DFT-PBEsol predicts that orthorhombic PdNi2AgSn2 [Cmmm] (+0.8% biaxial strain in the (100) plane) has a min. optical phonon freq. at Γ (imag. as negative) of 28.83 cm⁻¹.